Computed values

Task: estimate the DFT-r2SCAN result for Ag2CoLa8 in #12.
Answer: bulk elastic modulus 29 GPa

Task: estimate the r2SCAN+U result for VFeSbO6 in #102.
Answer: bulk elastic modulus 226 GPa